Simulation summary

Q: What does r2SCAN meta-GGA give for SrCaCdO₂Cl₂ (Cm)?
A: The convex hull distance ΔE_hull is 77 meV per atom, the cohesive energy of the solid is 4.32 eV atom⁻¹ and the ρ is 3.91 g/cm^3.

Task: estimate the r²SCAN+rVV10 result for C₂₄H₂₀BCs (I4̄2m).
Answer: convex hull distance ΔE_hull 133 meV per atom, cohesive energy of the solid 5.23 eV atom⁻¹ and ρ 1.49 g/cm^3

Q: What does r2SCAN meta-GGA give for RbCr3S5 (C2/m)?
A: The convex hull distance ΔE_hull is 0.0 meV per atom, the cohesive energy of the solid is 4.07 eV atom⁻¹ and the ρ is 3.78 g/cm^3.

Q: What does r²SCAN+U+rVV10 give for K₆NiBr₈ (potassium nickel bromide) (Fm3̄m)?
A: The convex hull distance ΔE_hull is 38 meV per atom and the ρ is 2.92 g/cm^3.

Q: What does r²SCAN+U+rVV10 give for KTl3Co2Cl8 (P-3m1)?
A: The convex hull distance ΔE_hull is 78 meV per atom, the ρ is 4.22 g/cm^3 and the ΔH_f (incl. SOC) is -1.167 eV atom⁻¹.

Task: estimate the r2SCAN meta-GGA result for Li2LaAtO6 (R-3).
Answer: convex hull distance ΔE_hull 41 meV per atom, ρ 5.71 g/cm^3 and ΔH_f (incl. SOC) -1.672 eV atom⁻¹

Q: What does r²SCAN+rVV10 give for Ba(NH3)2(BH4)2 (Pnc2)?
A: The convex hull distance ΔE_hull is 2 meV per atom, the cohesive energy of the solid is 3.44 eV atom⁻¹ and the ρ is 1.84 g/cm^3.

Task: estimate the r²SCAN+U result for ZnMnF4 (Cc).
Answer: convex hull distance ΔE_hull 49 meV per atom and ρ 4.68 g/cm^3

Task: estimate the r²SCAN+U result for LiNpBr₆ (lithium neptunium bromide) (R3̄).
Answer: convex hull distance ΔE_hull 91 meV per atom and ρ 4.75 g/cm^3

Q: What does r²SCAN+U give for CoP4O11 (P21/c)?
A: The convex hull distance ΔE_hull is 0.0 meV per atom and the ρ is 2.84 g/cm^3.

Task: estimate the r²SCAN+U result for Fr₃UBr₆ (francium uranium bromide) (P2₁/c).
Answer: convex hull distance ΔE_hull 0.0 meV per atom and ρ 4.78 g/cm^3

Task: estimate the r²SCAN+rVV10 result for Cs₂CeNdS₄ (cesium cerium neodymium sulfide) (P3̄m1) (remark: 4f levels left out).
Answer: convex hull distance ΔE_hull 1 meV per atom, ρ 4.53 g/cm^3 and net magnetisation (Nd-4f moments not included) 1 μB per formula unit

Q: What does r2SCAN meta-GGA give for CsLuNb6Cl18 (P-31c)?
A: The convex hull distance ΔE_hull is 0.0 meV per atom, the cohesive energy of the solid is 4.37 eV atom⁻¹ and the ρ is 3.85 g/cm^3.

Q: What does r2SCAN meta-GGA give for Ba₂Mg₁₂Si₇ (barium magnesium silicide) (P6̄)?
A: The convex hull distance ΔE_hull is 4 meV per atom, the cohesive energy of the solid is 3.01 eV atom⁻¹ and the ρ is 2.76 g/cm^3.

Task: estimate the r2SCAN meta-GGA result for TbAgCr2O8 (I-4m2) (remark: 4f levels left out).
Answer: convex hull distance ΔE_hull 0.0 meV per atom and ρ 5.14 g/cm^3

Q: What does r²SCAN+U give for CeMn₃Cr₄O₁₂ (cerium manganese chromium oxide) (Im3̄)?
A: The convex hull distance ΔE_hull is 13 meV per atom and the ρ is 5.75 g/cm^3.

Q: What does r2SCAN meta-GGA give for intermetallic PaIrSn (F4̄3m)?
A: The convex hull distance ΔE_hull is 0.0 meV per atom, the cohesive energy of the solid is 6.35 eV atom⁻¹, the ρ is 12.55 g/cm^3 and the ΔH_f (incl. SOC) is -0.803 eV atom⁻¹.

Q: What does r²SCAN+rVV10 give for ZnInGaSe₄ (zinc indium gallium selenide) (I4̄)?
A: The convex hull distance ΔE_hull is 3 meV per atom, the cohesive energy of the solid is 3.34 eV atom⁻¹ and the ρ is 5.34 g/cm^3.

Q: What does r2SCAN meta-GGA give for Sr2CaO3 (P-3m1)?
A: The convex hull distance ΔE_hull is 25 meV per atom, the cohesive energy of the solid is 5.40 eV atom⁻¹ and the ρ is 4.55 g/cm^3.

Q: What does r²SCAN+rVV10 give for HgGaAlTe₄ (mercury gallium aluminum telluride) (I4̄)?
A: The convex hull distance ΔE_hull is 2 meV per atom, the cohesive energy of the solid is 2.90 eV atom⁻¹, the ρ is 5.98 g/cm^3 and the ΔH_f (incl. SOC) is -0.398 eV atom⁻¹.

Task: estimate the r²SCAN+rVV10 result for PtHBr (Ama2).
Answer: convex hull distance ΔE_hull 25 meV per atom, cohesive energy of the solid 3.46 eV atom⁻¹, ρ 8.58 g/cm^3 and ΔH_f (incl. SOC) -0.124 eV atom⁻¹

Task: estimate the r2SCAN meta-GGA result for FrK₂CoO₂ (francium potassium cobalt oxide) (I4/mmm).
Answer: convex hull distance ΔE_hull 0.0 meV per atom, ρ 4.74 g/cm^3 and ΔH_f (incl. SOC) -1.192 eV atom⁻¹

Q: What does r2SCAN meta-GGA give for Ba3CeAl2O8 (P-3m1)?
A: The convex hull distance ΔE_hull is 55 meV per atom, the cohesive energy of the solid is 6.10 eV atom⁻¹ and the ρ is 5.39 g/cm^3.

Task: estimate the r2SCAN meta-GGA result for Mg₂ZnAsN (P4/mmm).
Answer: convex hull distance ΔE_hull 89 meV per atom, cohesive energy of the solid 3.10 eV atom⁻¹ and ρ 4.65 g/cm^3